DFT results

## Sr2Pd3P3 in Immm, orthorhombic
r2SCAN results
temperature coefficient of resistance (TCR) at 300 K: 0.36 % per K
ρ(77 K): 8.3 μΩ·cm
resistivity of a 8 nm nanowire along the most favorable of the three axes at 300 K: 50 μΩ·cm
300 K current-weighted mean free path of conduction electrons: 6.8 nm
Drude relaxation time at 300 K: 11 fs
electronic part of the thermal conductivity at 300 K derived from the electrical resistivity via the W–F law: 15 W/mK